With GGA-PBEsol, we obtain for Ta₃Te in Pm3̄n, no. 223 a conventional cell volume (8 atoms) of 144.0 Å³.
With r²SCAN, we obtain for Pr7TiNi8Bi8 in F-43m a conventional cell volume of 2282 Å³ and a number of formula units Z of 4.
Calculations on Nb2O5 in C2/m with HSE yield a conventional cell volume (Z = 2) of 248.8 Å³.
With optB86b-vdW, we obtain for 3R-molybdenum diselenide a conventional cell volume (hexagonal axes, 9 atoms) of 184.6 Å³ and a volume per atom of 20.51 Å³.
Calculations on HfMg₂S₄ in P4₁22, no. 91 with r²SCAN yield a conventional cell volume (Z = 4) of 600.3 Å³ and a volume per atom of 21.44 Å³.
With r²SCAN, we obtain for rock-salt zinc oxide in Fm3̄m, no. 225 a conventional cell volume of 77.76 Å³, a number of atoms in the cell of 8 and a volume per atom of 9.720 Å³.
Calculations on BAl₃As₄ in Amm2, no. 38 with PET-MAD-S 1.6 (machine-learned potential) yield a conventional cell volume of 328.6 Å³, a number of atoms in the cell of 16 and a volume per atom of 20.54 Å³.
Calculations on GaAl₂Te₃ in C2/m, no. 12 with DFT-LDA yield a conventional cell volume (Z = 4) of 581.5 Å³ and a volume per atom of 24.23 Å³.